{"formula": "UBaKBr6", "sg": "#163", "xc": "r²SCAN+U", "K 3p orbital occupancy per atom": 6.0, "mean energy of the filled potassium 3p states measured from the valence band edge [eV]": -14.18, "Ba 5p orbital occupancy per atom": 6.0, "mean energy of the filled barium 5p states measured from the valence band edge [eV]": -13.40, "U 6d orbital occupancy per atom": 1.7, "U 5f orbital occupancy per atom": 3.2}
{"formula": "MnAgRbTe2", "sg": "#67", "xc": "r²SCAN+rVV10", "atomic volume [A^3/atom]": 32.0}
{"formula": "LaSb5O12", "sg": "R-3m", "case": "(0001) surface, ending in half a plane of La over Sb", "xc": "r2SCAN", "surface energy σ [J/m²]": 1.49}
{"formula": "Fr3CuAg2Sb2", "sg": "C2/m", "xc": "r2SCAN", "computed E_g [eV]": 1.43}
{"formula": "Al2CTe", "sg": "#122", "xc": "r2SCAN", "ρ [g/cm3]": 4.310, "mean nearest-neighbour distance [angstrom]": 2.175, "a-axis lattice constant [angstrom]": 5.450, "c [angstrom]": 10.04, "mean distance between the tellurium site and the 4 closest atoms [angstrom]": 2.717}
{"formula": "AlGa2BP4", "sg": "#160", "xc": "r2SCAN", "softest optical mode frequency at q = 0 (negative if unstable) [1/cm]": 73.22}
{"formula": "PaCaCl6", "sg": "#148", "xc": "r²SCAN+rVV10", "magnetization [T]": 0.051}
{"formula": "AuAgSb", "sg": "#216", "xc": "r2SCAN", "bare intraband plasma frequency ħω_p [eV]": 6.15, "first (lowest) plasmon energy [eV]": 11.70, "quasi-static Q_LSPR (−ε_1/ε_2) at 633 nm": 0.22, "percentage of solar radiation absorbed by an opaque slab [%]": 41, "luminous transmittance of a 10 nm thick film [%]": 43, "avg. Im ε_inter for λ from 800 to 2500 nm": 13}
{"formula": "CsPuGeS3", "sg": "P21/m", "xc": "r²SCAN+rVV10", "energy above the ground-state hull [meV atom⁻¹]": 82, "cohesive energy [eV/atom]": 4.36, "ρ [g/cm3]": 4.97, "formation energy E_f calculated with spin–orbit coupling (SOC) [eV/atom]": -1.379}
{"formula": "2H-MoS2", "sg": "#194", "case": "Ga replacing Mo (GaMo)", "xc": "r²SCAN+rVV10 with HSE06 band edges", "remark": "further charges may be stable", "no. of unpaired e⁻ (charge 0)": 1}
{"formula": "PaNa3I6Br2", "sg": "#12", "xc": "r²SCAN+rVV10", "computed minimum direct band gap with spin-orbit coupling [eV]": 1.22}
{"formula": "Ni4ZnSb", "sg": "C2/m", "xc": "r2SCAN", "softest optical mode frequency at q = 0 (negative if unstable) [1/cm]": 60.11}
{"formula": "double perovskite WMgCa2O6", "xc": "GW (G₀W₀@r²SCAN)", "computed E_g [eV]": 5.49}
{"formula": "ZnCaSi2O6 clinopyroxene", "case": "Li replacing Ca (LiCa)", "xc": "r²SCAN with HSE06 band edges", "remark": "further charges may be stable", "no. of unpaired e⁻ (charge 0)": 1, "no. of unpaired e⁻ (charge -1)": 0.00}
{"formula": "Rh4RuV3", "sg": "#38", "xc": "r2SCAN", "modulus of rigidity (G) [GPa]": 113, "Young's modulus [GPa]": 294, "Poisson ratio (ν)": 0.31, "ρ [g/cm3]": 10.2, "inverse volume compressibility [GPa]": 255, "universal anisotropy": 0.37}
{"formula": "pyrite-type PtP2", "xc": "HSE06 + SOC", "ratio of electrical conductivity to relaxation time at 900 K without doping [×10¹⁸ per Ω m s]": 0.00075}